Computed values

formula	functional	εs
SiO2 of CHA topology incorporating 8 CF2 linkers	PBE perturbation theory for the electronic part and Born charges, with r2SCAN-D4 force constants	3.25